Computed values

ZnYFrTe3 (Cmcm) by r²SCAN+rVV10 => occupation n_4d per Y atom 1.9, occupation n_3d per Zn atom 10, occupied Zn 3d band center relative to the valence band maximum -6.91 eV, occupation n_5s per Te atom 1.8, occupied Te 5s band center relative to the valence band maximum -10.58 eV, occupation n_5p per Te atom 4.9
Sn2Zn2Mg2La (R-3m) by r2SCAN meta-GGA => occupation n_5d per La atom 2.4, lanthanum 5d band centre (filled states only, Fermi level at zero) -2.39 eV, occupation n_4f per La atom 0.2, lanthanum 4f band centre (filled states only, Fermi level at zero) -1.64 eV, occupation n_3d per Zn atom 10, zinc 3d band centre (filled states only, Fermi level at zero) -8.14 eV
Zn5Ir2RhMg2 (P4/mbm) by r2SCAN meta-GGA => occupation n_4d per Rh atom 8.8, rhodium 4d band centre (filled states only, Fermi level at zero) -2.04 eV, occupation n_5d per Ir atom 8.7, iridium 5d band centre (filled states only, Fermi level at zero) -2.54 eV, occupation n_3d per Zn atom 10, zinc 3d band centre (filled states only, Fermi level at zero) -7.43 eV
IrRhTaMg (F-43m) by r2SCAN meta-GGA => occupation n_5d per Ta atom 3.9, tantalum 5d band centre (filled states only, Fermi level at zero) -3.86 eV, occupation n_4d per Rh atom 8.5, rhodium 4d band centre (filled states only, Fermi level at zero) -3.41 eV, occupation n_5d per Ir atom 8.1, iridium 5d band centre (filled states only, Fermi level at zero) -3.78 eV
Pd2Nb3 (I4/mmm) by r2SCAN meta-GGA => occupation n_4d per Nb atom 4.2, niobium 4d band centre (filled states only, Fermi level at zero) -2.06 eV, occupation n_4d per Pd atom 9.1, palladium 4d band centre (filled states only, Fermi level at zero) -3.67 eV
Zr2PdSb3 (P-4m2) by r2SCAN meta-GGA => occupation n_5p per Sb atom 3.5, antimony 5p band centre (filled states only, Fermi level at zero) -2.73 eV
NaSbCl2F4 (P42/m) by r2SCAN meta-GGA => occupation n_5s per Sb atom 0.8, occupied Sb 5s band center relative to the valence band maximum -8.28 eV, occupation n_5p per Sb atom 1.0, occupied Sb 5p band center relative to the valence band maximum -4.34 eV, occupation n_3p per Cl atom 5.4, occupied Cl 3p band center relative to the valence band maximum -0.76 eV
SnPtGe (F-43m) by r2SCAN meta-GGA => occupation n_5d per Pt atom 9.0, platinum 5d band centre (filled states only, Fermi level at zero) -4.27 eV, occupation n_5s per Sn atom 1.4, tin 5s band centre (filled states only, Fermi level at zero) -7.81 eV, occupation n_5p per Sn atom 2.4, tin 5p band centre (filled states only, Fermi level at zero) -4.37 eV